First-principles data

Hf7N7Te3 [P-6m2] was studied in PBEsol, where its cell volume V (17 atoms) equals 267.9 Å³ and its volume per atom equals 15.76 Å³.
Within r2SCAN, Ca9B2C4Cl8 [Cmcm, orthorhombic] is found to have a conventional cell volume of 1885 Å³, a number of formula units Z of 4 and a volume per atom of 20.49 Å³.